crystal & symmetry & functional & reflectivity (450 nm) [%] & reflectivity (550 nm) [%] & reflectivity (633 nm) [%] & reflectivity (650 nm) [%] \\
\hline
RhCuGe$_{2}$ & Pmc2$_{1}$ & r²SCAN & 55 & 56 & 56 & 57 \\